Task: estimate the r2SCAN result for MgZrNi (Cmcm).
Answer: conventional cell volume 222.2 Å³ and number of formula units Z 4

Task: estimate the PET-MAD-S 1.6 (machine-learned potential) result for Ni2Pd4Cu3Sn3 (P3m1).
Answer: conventional cell volume (12 atoms) 176.8 Å³ and volume per atom 14.73 Å³

Task: estimate the r2SCAN result for Ac2CuO4 (I4/mmm).
Answer: conventional cell volume (Z = 2) 220.8 Å³

Q: What does LDA give for Pb5Se4Te (C2/m)?
A: The conventional cell volume is 560.1 Å³, the number of atoms in the cell is 20 and the volume per atom is 28.01 Å³.